Computed values

Ni4TiGeO8 [F-43m], at 600 K by r²SCAN+U -> median free path (heat carriers) 50 nm, median speed (heat carriers) 3.7 km/s, median lifetime (heat carriers) 12 ps